Calculated properties

Mo3WO6 [R3]
functional: hybrid DFT (HSE06)
unit cell volume (hexagonal axes): 308.9 Å³
number of formula units Z: 3

Be2AlPSe2 [P63mc]
functional: hybrid DFT (HSE06)
conventional cell volume: 658.8 Å³
number of formula units Z: 6
volume per atom: 18.30 Å³

Ta4CoAl [P4/mcc]
functional: DFT (r2SCAN)
conventional cell volume (12 atoms): 196.2 Å³

Ta11Cr [Cmmm]
functional: DFT (PBEsol)
unit cell volume: 412.0 Å³
number of formula units Z: 2

Al3Ga3N4P2 [Amm2]
functional: PBE+D3(BJ)
cell volume V: 335.5 Å³
number of atoms in the cell: 24

Cs2TlRuF6 [Fm-3m]
functional: DFT (r2SCAN)
cell volume V: 799.2 Å³
number of atoms in the cell: 40
volume per atom: 19.98 Å³

Sc4PAsBi2 [P2/m]
functional: DFT (r2SCAN)
cell volume V (8 atoms): 184.7 Å³

TaVSi2As2 [P4mm]
functional: DFT (PBEsol)
cell volume V: 89.47 Å³
number of formula units Z: 1

WAl [P-1]
functional: r2SCAN+SOC
unit cell volume (2 atoms): 30.37 Å³
volume per atom: 15.18 Å³

MgAlSi [P4/nmm]
functional: PBE+D3(BJ)
unit cell volume (Z = 2): 104.0 Å³
volume per atom: 17.33 Å³

SnGe2SiTe4S4 [P2]
functional: DFT (PBEsol)
unit-cell volume: 352.5 Å³
number of atoms in the cell: 12

PtNi2Si4 [R-3m]
functional: DFT (r2SCAN)
cell volume (hexagonal axes): 284.8 Å³
number of formula units Z: 3

Ta2OsIr [I4/mmm]
functional: DFT (r2SCAN)
conventional cell volume (Z = 2): 127.8 Å³

RbCuSb2Te4 [P21/m]
functional: r2SCAN+rVV10
cell volume: 523.5 Å³
number of atoms in the cell: 16

Ba3TiO5 [I4/mcm]
functional: rigid-ion Morse (force field)
unit cell volume: 648.1 Å³
number of formula units Z: 4

Zr6N [P-31m]
functional: DFT (r2SCAN)
conventional cell volume: 145.0 Å³
number of atoms in the cell: 7

ErHfC4 [Pmmm]
functional: PET-OMat-S (machine-learned potential)
cell volume: 61.92 Å³
number of formula units Z: 1

NaCu2VS4 [P-42m]
functional: DFT (r2SCAN)
unit-cell volume (8 atoms): 196.8 Å³
volume per atom: 24.60 Å³

InB4P3As2 [Imm2]
functional: r2SCAN+D4
unit cell volume (Z = 2): 292.2 Å³
volume per atom: 14.61 Å³

CdHg3Se2STe [Cm]
functional: DFT (PBEsol)
cell volume V: 465.8 Å³
number of atoms in the cell: 16

Sc7Ni2Te2 [Imm2]
functional: r2SCAN+rVV10
unit-cell volume (22 atoms): 468.8 Å³

CsI4 [P21/c]
functional: PET-MAD-S 1.6 (machine-learned potential)
volume of the unit cell: 970.7 Å³
number of atoms in the cell: 20

B8 barium oxide
functional: PBE+D3(BJ)
volume of the unit cell (Z = 2): 82.20 Å³

RhCo3 [Pm-3m]
functional: DFT (PBE)
volume of the unit cell: 47.55 Å³
number of formula units Z: 1